Simulation summary

Task: estimate the r2SCAN + SOC result for electrons in the conduction band of tetragonal Sc₂VO₄(AsO₄) (I-4m2).
Answer: Seebeck coefficient at 600 K (doping 1e+18 per cm³) -671 μV/K, Seebeck coefficient at 600 K (doping 1e+19 per cm³) -473 μV/K, Seebeck coefficient at 600 K (doping 1e+20 per cm³) -279 μV/K and Seebeck coefficient at 600 K (doping 1e+21 per cm³) -116 μV/K

Q: What does HSE06 hybrid DFT give for tetragonal CsN₃ (I4/mcm)?
A: The calculated least direct gap is 5.49 eV and the calculated band gap with spin-orbit coupling is 5.49 eV.

Task: estimate the r2SCAN+U result for the (10-14) surface plane of rhombohedral chromium tungsten fluoride (CrWF₆) (R-3) (F termination above F and CrWF₂).
Answer: moment within spheres of topmost atoms (Cr) 3.03 μB and moment within spheres of topmost atoms (W) 0.83 μB

Task: estimate the r2SCAN meta-GGA result for hexagonal intermetallic Sr₅In₆ (P-6m2).
Answer: interband ε2 (0.5 eV) 78, interband ε2 (0.75 eV) 40, interband ε2 (1 eV) 28, interband ε2 (1.25 eV) 30, interband ε2 (1.5 eV) 23 and interband ε2 (2 eV) 16

Task: estimate the r2SCAN meta-GGA result for tetragonal intermetallic Ti₂TaCo (P4/mmm).
Answer: wavelength (dip in reflectance) 510 nm and reflectance (dip in reflectance) 52 %

Task: estimate the r2SCAN+rVV10 result for rhombohedral Ba₂TeS (R-3m).
Answer: mean Bader basin volume (Ba) 28.8 Å³, mean Bader basin volume (Te) 52.9 Å³ and mean Bader basin volume (S) 39.6 Å³

Q: What does r2SCAN meta-GGA give for cubic scandium oxide (Sc₄O) (Pm-3m)?
A: The volume is 19.1 Å³/atom.

Task: estimate the HSE06 hybrid DFT result for a neutral Ag interstitial in PdAg8 (I4/mmm) (27-atom cell) (remark: doubtful).
Answer: density of states within about 0.4 eV of the Fermi level 0.182 states/eV per atom